{"compound": "cubic ordered EuCd0.5Zn0.5", "space_group": "Fm-3m", "method": "DFT-r2SCAN", "calculated density [g/cm^3]": 7.17, "atomization energy per atom [eV/atom]": 2.05, "density of states at the Fermi level [per eV per atom]": 0.69}
{"compound": "orthorhombic ZrCuH3", "space_group": "Cmcm", "method": "DFT-r2SCAN", "maximum zone-center phonon frequency without the nonanalytic correction [cm^-1]": 1339, "lowest optical phonon frequency [cm^-1]": 128, "ν(H) for oscillation in unison with its own images [cm^-1]": 1018}
{"compound": "tetragonal NaW2O6", "space_group": "I4/mmm", "method": "DFT-PBEsol", "heat of formation [eV/atom]": -2.24}
{"compound": "cubic V", "space_group": "Im-3m", "system": "(001) plane strained biaxially by +1%, remaining dimensions unchanged", "method": "DFT-r2SCAN", "remark": "doubtful", "resistivity ρ at 300 K [μΩ-cm]": 32.4, "measured": "unstrained V (Im-3m): resistivity = 20.1 μΩ cm (298 K)"}
{"compound": "β-LiAl", "system": "uniaxial [111] strain of -1.5%", "method": "DFT-PBEsol", "DOS within ~0.2 eV of EF [states/eV per atom]": 0.176, "avg. Fermi velocity vF [10⁵ m/s]": 5.505, "direction-averaged Drude plasma frequency [eV]": 2.998, "free-carrier plasma energy in the c direction [eV]": 2.597, "direction-averaged resistivity scaling figure of merit (ρ0λ) [10⁻¹⁶ Ω m²]": 32.34, "bulk resistivity × MFP, basal plane [10⁻¹⁶ Ω m²]": 28.93}
{"compound": "LiFe3OsO8", "space_group": "Cm", "method": "DFT-r2SCAN", "maximum local magnetic moment [μ_B]": 3.81, "magnetization [T]": 0.00, "E(lowest non-FM order) − E(FM) [meV per magnetic atom]": -58}
{"compound": "rhombohedral MgSn2F6", "space_group": "R3", "method": "rev-vdW-DF2", "calculated density [g/cm^3]": 4.21, "signed distance to the hull of all other phases (positive above) [meV per atom]": 82}
{"compound": "triclinic Fe5Ti3O12", "space_group": "P1", "method": "DFT-r2SCAN", "calculated density [g/cm^3]": 4.98, "signed distance to the hull of all other phases (positive above) [meV per atom]": 22, "atomization energy per atom [eV/atom]": 5.91}
{"compound": "rhombohedral BaCO3", "space_group": "R3m", "method": "r2SCAN+rVV10", "heat of formation [eV/atom]": -2.48, "measured": "BaCO3 (Pnma): formation enthalpy = -1216 kJ/mol (298 K)"}
{"compound": "hexagonal TlBiSe2", "space_group": "P63/mmc", "method": "r2SCAN+rVV10", "signed distance to the hull of all other phases (positive above) [meV per atom]": -57}
{"compound": "half-Heusler TiPtGe", "space_group": "F-43m", "method": "DFT (LDA)", "static dielectric constant": 23.8}
{"compound": "hexagonal K3AsI", "space_group": "P-6m2", "system": "spin-unpolarized", "method": "r2SCAN+rVV10", "heat of formation [eV/atom]": -0.80}
{"compound": "cubic BaF2", "system": "at p = 7.5 GPa", "method": "PBEsol+D3(BJ)", "calculated band-gap energy [eV]": 7.27, "measured": "BaF2 (Fm-3m) at ambient pressure: band gap = 10.5 eV"}
{"compound": "Nb2Hf2C3", "space_group": "I4/mmm", "method": "DFT-r2SCAN", "frequency of the lowest Γ-point optical mode (negative values denote imaginary frequencies) [cm^-1]": 154.7}
{"compound": "Nb5Mo4Pd", "space_group": "P4/mmm", "method": "rev-vdW-DF2", "heat of formation [eV/atom]": -0.12}
{"compound": "trigonal BaHg2As2", "space_group": "P-3m1", "method": "DFT-r2SCAN", "shear modulus G [GPa]": 19, "Young's modulus [GPa]": 51}
{"compound": "rock-salt ScAs", "method": "DFT-PBEsol", "cell parameter a [Å]": 5.417, "calculated density [g/cm^3]": 5.010, "⟨dNN⟩ [Å]": 2.708, "minimum first-shell coordination distance d_min of As [Å]": 2.708, "d_max from As to its first coordination shell [Å]": 2.708, "measured": "a = 5.487 Å (NaCl type)"}
{"compound": "2H-YCuO2", "space_group": "P63/mmc", "method": "PET-OMAD-S (machine-learned potential)", "Hill shear modulus [GPa]": 54.94, "Hill-averaged Young's modulus [GPa]": 143.6, "elastic constant C11 [GPa]": 195.5, "elastic constant C12 [GPa]": 57.74, "elastic constant C13 [GPa]": 89.21, "elastic constant C33 [GPa]": 284.6}
{"compound": "AlN", "system": "-1.2% isotropic strain within the (0001) plane", "method": "MEAM (force field)", "ΔE vs. the undeformed cell [meV per atom]": 3.412, "average in-plane normal stress (+ tensile, − compressive) [GPa]": -4.485}
{"compound": "10^19.8 cm⁻³ Ga-doped germanium grown at a temperature of 900 °C", "method": "HSE (25% exact exchange in Si, 33% in Ge) defect energies with mass action", "log₁₀(p/cm⁻³)": 19.80, "common logarithm of the solubility per cubic centimeter": 20.72, "solute supersaturation Δμ [eV]": -0.619}
{"compound": "orthorhombic ScVB4", "space_group": "Immm", "method": "DFT-r2SCAN", "calculated density [g/cm^3]": 4.39, "signed distance to the hull of all other phases (positive above) [meV per atom]": 36, "atomization energy per atom [eV/atom]": 6.42, "density of states at the Fermi level [per eV per atom]": 0.16}
{"compound": "orthorhombic OsAsP", "space_group": "Pmn21", "method": "DFT-r2SCAN", "ε∞": 17.08, "min ω_opt(Γ) [cm^-1]": 146, "frequency of the highest optical mode at the Γ point (LO–TO splitting included) [cm^-1]": 488}
{"compound": "tetragonal Y2ZnO2", "space_group": "I4/mmm", "method": "DFT-r2SCAN", "heat of formation [eV/atom]": -2.57}
{"compound": "monoclinic Rb2Ti2O5", "space_group": "C2/m", "method": "DFT-PBE", "heat of formation [eV/atom]": -2.67}
{"compound": "rhombohedral Tl2WO3(TeO3)", "space_group": "R3m", "method": "DD-r2SCANH with spin-orbit coupling", "calculated band-gap energy [eV]": 3.90}
{"compound": "hexagonal NiAuO2", "space_group": "P63/mmc", "method": "DFT-r2SCAN", "calculated density [g/cm^3]": 10.48, "signed distance to the hull of all other phases (positive above) [meV per atom]": -82, "atomization energy per atom [eV/atom]": 4.22, "density of states at the Fermi level [per eV per atom]": 0.39}
{"compound": "monoclinic ordered Hf0.5Zr0.5TaO4", "space_group": "Pm", "system": "uniaxial [100] strain of -3%", "method": "DFT-PBEsol", "DOS within ~0.4 eV of EF [states/eV per atom]": 0.378, "ΔE vs. the undeformed cell [meV per atom]": 6.622, "uniaxial normal stress (compression negative) [GPa]": -6.601}
{"compound": "trigonal GaBP2", "space_group": "P3m1", "method": "HSE06@PBE", "calculated band-gap energy [eV]": 1.02}
{"compound": "triclinic Li3ZnMoO5", "space_group": "P-1", "method": "DFT-r2SCAN", "calculated density [g/cm^3]": 4.76, "signed distance to the hull of all other phases (positive above) [meV per atom]": 53, "atomization energy per atom [eV/atom]": 4.68}
{"compound": "tetragonal ordered KIn0.5Al0.5Te2", "space_group": "I-42m", "method": "r2SCAN+rVV10", "net spin moment [Bohr magnetons per atom]": 0.00}
{"compound": "tetragonal SrGa2Cl8", "space_group": "I-4", "method": "r2SCAN+rVV10", "heat of formation [eV/atom]": -1.82}
{"compound": "tetragonal AgCuB2Se4", "space_group": "I-4", "method": "DFT-r2SCAN", "V/N [Å³ per atom]": 18.1}